r²SCAN+U predicts that HfVO4 (C2/m, #12) has a mean Bader charge on hafnium atoms of 2.73 e, a mean Bader charge on vanadium atoms of 2.21 e and a mean Bader charge on oxygen atoms of -1.23 e.
r²SCAN+rVV10 gives Sr2OIF (Cmme, #67) a mean Bader charge on strontium atoms of 1.58 e, a mean Bader charge on oxygen atoms of -1.47 e, a mean Bader charge on iodine atoms of -0.82 e and a mean Bader charge on fluorine atoms of -0.87 e.
r²SCAN predicts that Sc3CoB7 (Cmcm, #63) has a mean Bader charge on scandium atoms of 1.57 e, a mean Bader charge on cobalt atoms of 0.21 e and a mean Bader charge on boron atoms of -0.70 e.
r²SCAN predicts that CeNiZn (P-62m) has a mean Bader charge on cerium atoms of 1.23 e, a mean Bader charge on nickel atoms of -0.93 e and a mean Bader charge on zinc atoms of -0.30 e.
r²SCAN+rVV10 gives C11H16BrClNOPt (P-1, #2) a mean Bader charge on chlorine atoms of -0.58 e.
r²SCAN predicts that KCa2AtO6 (R3, #146) has a mean Bader charge on potassium atoms of 0.85 e, a mean Bader charge on calcium atoms of 1.62 e, a mean Bader charge on astatine atoms of 3.28 e and a mean Bader charge on oxygen atoms of -1.23 e.
r²SCAN predicts that Y5Ru2Bi (I4/mcm, #140) has a mean Bader charge on yttrium atoms of 1.36 e, a mean Bader charge on ruthenium atoms of -2.42 e and a mean Bader charge on bismuth atoms of -1.99 e.
r²SCAN predicts that Ba2Sr5Ca2 (C2/m) has a mean Bader charge on barium atoms of 0.46 e, a mean Bader charge on strontium atoms of 0.03 e and a mean Bader charge on calcium atoms of -0.53 e.
r²SCAN predicts that Sc3Pt3Al8 (C2/m, #12) has a mean Bader charge on scandium atoms of 1.53 e, a mean Bader charge on platinum atoms of -3.83 e and a mean Bader charge on aluminum atoms of 0.86 e.
r²SCAN predicts that Ta2Nb2Pd (Fmmm) has a mean Bader charge on tantalum atoms of 0.01 e, a mean Bader charge on niobium atoms of 0.39 e and a mean Bader charge on palladium atoms of -0.81 e.
r²SCAN gives ScTi3Fe8 (R3m) a mean Bader charge on scandium atoms of 1.46 e, a mean Bader charge on titanium atoms of 1.24 e and a mean Bader charge on iron atoms of -0.65 e.
r²SCAN predicts that Ba20Ga5Rh7O44 (Pm, #6) has a mean Bader charge on barium atoms of 1.59 e, a mean Bader charge on gallium atoms of 1.87 e, a mean Bader charge on rhodium atoms of 1.69 e and a mean Bader charge on oxygen atoms of -1.20 e.
r²SCAN+rVV10 predicts that C8H16N2O2 (P21/c, #14) has a mean Bader charge on carbon atoms of 0.37 e, a mean Bader charge on hydrogen atoms of 0.09 e, a mean Bader charge on oxygen atoms of -1.27 e and a mean Bader charge on nitrogen atoms of -0.93 e.
r²SCAN+rVV10 predicts that Ca3Pa2MgAs6 (C2/m, #12) has a mean Bader charge on calcium atoms of 1.44 e, a mean Bader charge on protactinium atoms of 1.93 e, a mean Bader charge on magnesium atoms of 1.65 e and a mean Bader charge on arsenic atoms of -1.64 e.
r²SCAN gives Ni14CuGa (Amm2, #38) a mean Bader charge on nickel atoms of -0.03 e, a mean Bader charge on copper atoms of -0.01 e and a mean Bader charge on gallium atoms of 0.41 e.
r²SCAN gives Y2SiO5 (Pnma, #62) a mean Bader charge on yttrium atoms of 2.26 e, a mean Bader charge on silicon atoms of 3.30 e and a mean Bader charge on oxygen atoms of -1.57 e.
r²SCAN predicts that Tm2Ni2Al (Immm, #71) has a mean Bader charge on thulium atoms of 1.41 e, a mean Bader charge on nickel atoms of -1.64 e and a mean Bader charge on aluminum atoms of 0.47 e.
r²SCAN+rVV10 gives PTeS3 (P21/c, #14) a mean Bader charge on phosphorus atoms of 1.29 e, a mean Bader charge on tellurium atoms of 0.68 e and a mean Bader charge on sulfur atoms of -0.66 e.
r²SCAN predicts that Ca5Ni15B4 (P63/mmc, #194) has a mean Bader charge on calcium atoms of 1.30 e, a mean Bader charge on nickel atoms of -0.36 e and a mean Bader charge on boron atoms of -0.30 e.
r²SCAN predicts that MnNiRhAl (F-43m, #216) has a mean Bader charge on manganese atoms of 0.72 e, a mean Bader charge on nickel atoms of -0.73 e, a mean Bader charge on rhodium atoms of -1.84 e and a mean Bader charge on aluminum atoms of 1.85 e.
r²SCAN+rVV10 gives C6H12Ga4O18P6 (P-1, #2) a mean Bader charge on gallium atoms of 2.09 e, a mean Bader charge on hydrogen atoms of 0.06 e, a mean Bader charge on carbon atoms of -0.69 e, a mean Bader charge on phosphorus atoms of 3.69 e and a mean Bader charge on oxygen atoms of -1.51 e.
r²SCAN predicts that HfZrTiNb (P4mm, #99) has a mean Bader charge on hafnium atoms of -0.03 e, a mean Bader charge on zirconium atoms of 0.61 e, a mean Bader charge on titanium atoms of 0.57 e and a mean Bader charge on niobium atoms of -1.14 e.
r²SCAN+rVV10 predicts that PtC10N2H10Cl4 (C2/m, #12) has a mean Bader charge on nitrogen atoms of -1.36 e, a mean Bader charge on hydrogen atoms of 0.21 e, a mean Bader charge on platinum atoms of 0.58 e, a mean Bader charge on carbon atoms of 0.22 e and a mean Bader charge on chlorine atoms of -0.55 e.
r²SCAN+rVV10 gives C16H20N10O8Zn (P-1, #2) a mean Bader charge on zinc atoms of 1.40 e, a mean Bader charge on carbon atoms of 0.53 e, a mean Bader charge on oxygen atoms of -1.27 e, a mean Bader charge on nitrogen atoms of -0.61 e and a mean Bader charge on hydrogen atoms of 0.32 e.
r²SCAN predicts that PrCoIn5 (P4/mmm, #123) has a mean Bader charge on praseodymium atoms of 1.22 e, a mean Bader charge on cobalt atoms of -0.48 e and a mean Bader charge on indium atoms of -0.15 e.
r²SCAN gives HfV3C2As2 (P3m1, #156) a mean Bader charge on hafnium atoms of 1.72 e, a mean Bader charge on vanadium atoms of 1.36 e, a mean Bader charge on carbon atoms of -1.86 e and a mean Bader charge on arsenic atoms of -1.03 e.
r²SCAN+rVV10 gives Rb2Sb4S7 (P-1) a mean Bader charge on rubidium atoms of 0.83 e, a mean Bader charge on antimony atoms of 1.22 e and a mean Bader charge on sulfur atoms of -0.94 e.
r²SCAN predicts that CoS2 (C2/m) has a mean Bader charge on cobalt atoms of 0.74 e and a mean Bader charge on sulfur atoms of -0.37 e.
r²SCAN+U predicts that SrVF6 (P-1, #2) has a mean Bader charge on strontium atoms of 1.79 e, a mean Bader charge on vanadium atoms of 2.44 e and a mean Bader charge on fluorine atoms of -0.70 e.
r²SCAN+rVV10 predicts that gamma-NaAsSe2 (Pc, #7) has a mean Bader charge on sodium atoms of 0.85 e, a mean Bader charge on arsenic atoms of 0.56 e and a mean Bader charge on selenium atoms of -0.70 e.
r²SCAN+U gives K2CeAlSi4O12 (C2/c, #15) a mean Bader charge on potassium atoms of 0.90 e, a mean Bader charge on cerium atoms of 2.24 e, a mean Bader charge on aluminum atoms of 2.58 e, a mean Bader charge on silicon atoms of 3.33 e and a mean Bader charge on oxygen atoms of -1.66 e.
r²SCAN gives PdGa6 (Cmcm, #63) a mean Bader charge on palladium atoms of -0.82 e and a mean Bader charge on gallium atoms of 0.14 e.